{"formula": "Cs3SrNi2F9", "sg": "P-3m1", "xc": "r2SCAN+U", "energy above hull [meV/atom]": 32, "density [g/cm³]": 5.19}
{"formula": "MgCoPt₂", "sg": "#123", "xc": "DFT-r2SCAN", "energy above hull [meV/atom]": 74, "cohesive energy [eV/atom]": 4.93, "density [g/cm³]": 13.63, "formation energy with spin-orbit coupling [eV/atom]": -0.455}